| Compound | Symmetry | System | Method | Maximum distance from Sb to its first-shell neighbors [angstrom] | ⟨ε<sub>⊥</sub>⟩ [%] |
|---|---|---|---|---|---|
| indium antimonide | #53 | -3% uniaxial strain along [001] | r²SCAN | 3.176 | 0.870 |